Q: What does r2SCAN meta-GGA give for AgWSbO₆ (space group P3̄1c, No. 163) (at 600 K)?
A: The median free path (heat carriers) is 2.9 nm, the median speed (heat carriers) is 2.2 km/s and the median lifetime (heat carriers) is 1.7 ps.